Compound; Space group; System; Method; Remark; Result
K2TlRuCl6; P-1; -; r2SCAN+rVV10; -; "band centre from the valence band top (filled shells, Ru 4d) -2.25 eV; electrons per atom (filled shells, Cl 3p) 5.5; band centre from the valence band top (filled shells, Cl 3p) -3.24 eV"
BL LiOH; -; -; r2SCAN+rVV10; this method failed a lab check: normal stiffness; normal stiffness 62.7 GPa/nm
Zr2Ag3Al2; Cmmm; -; r2SCAN; -; "elastic constant (C11) 166 GPa; elastic constant (C12) 77.7 GPa; elastic constant (C13) 84.9 GPa; elastic constant (C22) 181 GPa; elastic constant (C23) 62.2 GPa; elastic constant (C33) 143 GPa"
SnRuSbO6; P4_2nm; -; r2SCAN; -; "bulk over shear modulus 2.29; longitudinal sound speed 7.11 km/s; transverse sound speed 3.73 km/s; mean sound speed 4.18 km/s; Debye temperature 550 K; minimum lattice thermal conductivity 1.6 W/(m K)"
KBa3BiO6; R-3c; -; r2SCAN; -; "energy above hull 0.0 meV/atom; cohesive energy 4.64 eV/atom; density 6.31 g/cm³; formation energy with spin-orbit coupling -2.211 eV/atom"
CaBiAsO6; P312; -; MACE-MPA-0 (machine-learned potential); -; volume 13.6 Å³ per atom
Li2InGaSeTe3; P1; at 6 GPa; HSE06; -; computed band gap 0.90 eV
Rh2Ir2Pt; P-3m1; -; r2SCAN; -; "unscreened plasma energy of free electrons 7.57 eV; least unscreened plasma energy over polarisations 6.60 eV; plasmonic quality −ε1/ε2 at 633 nm 0.73; sunlight absorbed by an opaque piece 20 %; daylight through a 10 nm film 11 %; width of hyperbolic range 0.00 eV"
NbFe2B4; Immm; -; SevenNet-0 (machine-learned potential); -; bulk modulus 259 GPa
Y6ZnSe2S3; C2/m; -; r2SCAN; -; "plasma frequency 3.20 eV; rms Fermi velocity 5.12 ×10⁵ m/s; resistivity times mean free path 25.4 ×10⁻¹⁶ Ω m²; lowest plasma frequency 3.18 eV; highest plasma frequency 3.23 eV; resistivity times mean free path along best axis 24.9 ×10⁻¹⁶ Ω m²"
LaOS(111) with an Al(110) overlayer; -; -; r2SCAN+rVV10 with HSE06 band edges; this method failed a lab check: a barrier's change between two metals on one substrate; "electron barrier 1.17 eV; hole barrier 1.34 eV"
Ag4Bi3InS8; R-3m; p-type carriers; HSE06 with spin–orbit coupling; -; "Seebeck coefficient at 900 K (doping 1e+18 per cm³) 28 μV/K; Seebeck coefficient at 900 K (doping 1e+19 per cm³) 62 μV/K; Seebeck coefficient at 900 K (doping 1e+20 per cm³) 227 μV/K; Seebeck coefficient at 900 K (doping 1e+21 per cm³) 144 μV/K"